PBEsol run on orthorhombic Nb5Cr (space group Cmmm, orthorhombic), (010) face, 20.0 Å thin film (remark: doubtful: the k-mesh, or the interpolation on it, may be too coarse) finished: work function = 4.60 eV
r2SCAN run on monoclinic La3Pt4Zn7 (space group C2/m, monoclinic), (001) face finished: work function = 3.72 eV
r2SCAN run on orthorhombic RhZn5 (space group Immm, orthorhombic), (011) face, outermost layer Zn, subsurface Zn and Zn finished: work function = 4.33 eV
MS-B86bl run on tetragonal MnAgAl2 (space group P4/mmm, tetragonal), (110) face, 9.8 Å thin film finished: work function = 4.51 eV
r2SCAN run on tetragonal Cu3Al (space group P4/mmm, tetragonal), (110) face, outermost layer 2 Cu, subsurface CuAl finished: work function = 4.41 eV
r2SCAN run on tetragonal ScV2Al4 (space group I4/mmm, tetragonal), (112) face finished: work function = 4.14 eV
r2SCAN run on monoclinic CoNiB2 (space group P2_1/m, monoclinic), (210) face, spin-unpolarized finished: work function = 5.27 eV
r2SCAN run on monoclinic TaV5C4 (space group C2/m, monoclinic), (100) face, 6.1 Å thin film finished: work function = 4.27 eV
PBEsol run on SrPd2Al2 (space group I4/mmm), (001) surface finished: work function = 2.37 eV
r2SCAN run on tetragonal YSc4Zn5 (space group P4/mmm, tetragonal), (100) face, outermost layer 5 Zn, subsurface YSc4 finished: work function = 4.24 eV
r2SCAN run on HfZrCu3 (space group Cmcm), (010) surface, 12.6 Å film finished: work function = 3.39 eV
r2SCAN run on tetragonal Th2NSbO (space group I-4m2, tetragonal), (100) face, 12.0 Å thin film finished: work function = 3.16 eV
r2SCAN run on tetragonal ScCoC2 (space group P4/nmm, tetragonal), (100) face, 15.0 Å thin film finished: work function = 3.93 eV
PBEsol run on hexagonal V3Se4 (space group P6_3/m, hexagonal), (0001) face, 8.3 Å thin film finished: work function = 4.66 eV
r2SCAN-L run on monoclinic Pt2Pd8Sn (space group C2/m, monoclinic), (001) face, 11.9 Å thin film finished: work function = 4.86 eV
r2SCAN run on tetragonal Ti3Ni4Sb4 (space group I-42m, tetragonal), (110) face, outermost layer TiNi2Sb2, subsurface Ni finished: work function = 4.32 eV